{"compound": "CsYMnBr6", "space_group": "P312", "system": "(11-20) face, film 3.5 angstroms in thickness", "method": "r2SCAN+rVV10", "magnetic moment [μB per atom]": 0.56}
{"compound": "Li3Ni(BO3)2", "space_group": "P-1", "method": "r2SCAN+U", "magnetic moment [μB per atom]": 0.00}
{"compound": "chalcopyrite AgGaTe2", "method": "HSE", "magnetic moment [μB per atom]": 0.00}
{"compound": "La2FeRhSi4", "space_group": "Amm2", "method": "r²SCAN", "magnetic moment [μB per atom]": 0.00}
{"compound": "CrMnPd14", "space_group": "P4/mmm", "method": "r²SCAN", "magnetic moment [μB per atom]": 0.24}
{"compound": "Rb2Cd2PuTe4", "space_group": "C2/m", "method": "r2SCAN+rVV10", "magnetic moment [μB per atom]": 0.00}
{"compound": "A15 V3Si", "method": "PBE+D3", "magnetic moment [μB per atom]": 0.00}
{"compound": "Bi5S7", "space_group": "C2/m", "method": "r²SCAN", "magnetic moment [μB per atom]": 0.00}
{"compound": "CsRbCuF4", "space_group": "Cmcm", "method": "r²SCAN", "magnetic moment [μB per atom]": 0.00}
{"compound": "Cs2NaPuCl6", "space_group": "I4/m", "method": "r2SCAN+rVV10", "magnetic moment [μB per atom]": 0.50}
{"compound": "RbFeS2", "space_group": "C2/c", "system": "on the lattice of RbFeSe2", "method": "GGA-PBEsol", "magnetic moment [μB per atom]": 0.00}
{"compound": "K3Ba2US6", "space_group": "C2/m", "method": "r2SCAN+rVV10", "magnetic moment [μB per atom]": 0.00}